Calculated properties

Within r²SCAN, Y3LaBa3O9 (space group No. 146) is found to have a density ρ of 5.614 g/cm^3, an average nearest-neighbour interatomic distance of 2.319 Å, a lattice parameter a of 6.129 Å, a c of 26.23 Å, a mean nearest-neighbour (NN) distance of yttrium for a coordination number of 6 of 2.298 Å and a mean nearest-neighbour (NN) distance of lanthanum for a coordination number of 6 of 2.425 Å.
Within r²SCAN+rVV10, Al2GaSi4As3 (space group No. 160) is found to have a density ρ of 3.54 g/cm^3, a signed distance to the hull of all other phases (positive above) of 40 meV per atom and an energy of cohesion of 4.19 eV per atom.